Computed values

FeCSe3 (R-3c) | revTPSS (remark: another spin order may be lower) | net magnetic moment: 1.63 μB/formula unit
KAgLa2Se4 (R-3m) | r²SCAN | net magnetic moment: 0.00 μB/formula unit